DFT results

GeSi2O6 (100) (Pnma, no. 62), against: GaAs
functional: band alignment (HSE06, as a correction to r2SCAN+rVV10)
HSE06 conduction band offset relative to GaAs for the most stable surface: 0.10 eV
hybrid-functional (HSE06) hole barrier ΔEv from GaAs for the most stable surface: 4.45 eV
lower of the HSE06 electron and hole injection barriers from GaAs: 0.10 eV